Calculated properties

DFT (r2SCAN) gives BaAlSiH in P3m1 an elastic constant (C11) of 132 GPa, an elastic constant (C12) of 30.6 GPa, an elastic constant (C13) of 24.5 GPa, an elastic constant (C33) of 74.2 GPa, an elastic constant (C44) of 42.5 GPa and an elastic constant (C14) of -16.1 GPa. PET-OMat-S (machine-learned potential) gives v_Si^{0} (site 5 of 6) in ordered Ge0.5Si3Sn0.5C3 in Cm (28-atom supercell, referenced to the pure elements) a defect formation energy of 0.95 eV. DFT (r2SCAN) predicts that YCo2RuGa4 in R-3m has a resistivity times mean free path along worst axis of 61.8 ×10⁻¹⁶ Ω m². DFT (r2SCAN) gives Na2UTiO6 in R3 an elastic constant (C11) of 188 GPa, an elastic constant (C12) of 125 GPa, an elastic constant (C13) of 28.0 GPa, an elastic constant (C33) of 81.9 GPa, an elastic constant (C44) of 19.6 GPa and an elastic constant (C14) of 5.7 GPa. r2SCAN+rVV10 predicts that EuGa2Se2S2 in Cccm has an electron mass (along c) of 0.35 m_e, an electron mass (along a) of 0.37 m_e and an electron mass (along b) of 0.66 m_e. DFT (r2SCAN) predicts that TiNiZnIn in F-43m has an interband ε2 (0.5 eV) of 5.2, an interband ε2 (0.75 eV) of 14, an interband ε2 (1 eV) of 26, an interband ε2 (1.25 eV) of 30, an interband ε2 (1.5 eV) of 18 and an interband ε2 (2 eV) of 13. r2SCAN+rVV10 shifted to the HSE06 gap gives Ag2HgSI2 in Cmc21 a refractive index at 589 nm (along a) of 2.39, a refractive index at 589 nm (along b) of 2.51 and a refractive index at 589 nm (along c) of 2.55. r2SCAN+rVV10 gives a MgAl2Se4/PbI2 heterobilayer a binding energy of 9.57 meV/Å², a spacing of 3.67 Å and an interface dipole of 0.00187 eV.